PBEsol+DMFT gives BiNi4Ag4 (I4/mmm) (on the lattice of Ag4Cd4Bi) a γ_el of 358.20 mJ/(mol K²).
r2SCAN meta-GGA gives PdPt2Zn3 (P4/mmm) an E_hull of 5 meV atom⁻¹, a cohesive energy of the solid of 3.94 eV per atom, a density of states at the Fermi energy of 0.20 per eV per atom, an unrenormalised electronic heat capacity coefficient of 2.82 mJ/(mol K²), a ρ_calc of 13.63 g/cc and a formation energy with SOC of -0.599 eV per atom.
r2SCAN meta-GGA gives InCu2LaSi (P4/nmm) an E_hull of 0.0 meV atom⁻¹, a cohesive energy of the solid of 4.29 eV per atom, a density of states at the Fermi energy of 0.38 per eV per atom, an unrenormalised electronic heat capacity coefficient of 4.45 mJ/(mol K²) and a ρ_calc of 7.12 g/cc.
r2SCAN meta-GGA predicts that Ba2PtZn6Al (R-3m) has an E_hull of 89 meV atom⁻¹, a cohesive energy of the solid of 2.58 eV per atom, a density of states at the Fermi energy of 0.43 per eV per atom, an unrenormalised electronic heat capacity coefficient of 10.1 mJ/(mol K²), a ρ_calc of 6.55 g/cc and a formation energy with SOC of -0.363 eV per atom.
r2SCAN meta-GGA gives Al3FeZr2 (R-3m) an E_hull of 6 meV atom⁻¹, a cohesive energy of the solid of 4.97 eV per atom, a density of states at the Fermi energy of 0.74 per eV per atom, an unrenormalised electronic heat capacity coefficient of 10.38 mJ/(mol K²) and a ρ_calc of 5.20 g/cc.
PBEsol+DMFT gives Co2B3 (P63/mmc) a γ_el of 6.670 mJ/(mol K²).
r2SCAN meta-GGA gives Sn4InZn3Sr2 (P-4m2) an E_hull of 29 meV atom⁻¹, a cohesive energy of the solid of 2.72 eV per atom, a density of states at the Fermi energy of 0.16 per eV per atom, an unrenormalised electronic heat capacity coefficient of 3.8 mJ/(mol K²), a ρ_calc of 6.18 g/cc and a formation energy with SOC of -0.374 eV per atom.
r²SCAN+rVV10 gives Sn3SeS3 (P21/m) an E_hull of 84 meV atom⁻¹, a cohesive energy of the solid of 3.62 eV per atom, a density of states at the Fermi energy of 0.02 per eV per atom, an unrenormalised electronic heat capacity coefficient of 0.35 mJ/(mol K²), a ρ_calc of 4.83 g/cc and a formation energy with SOC of -0.418 eV per atom.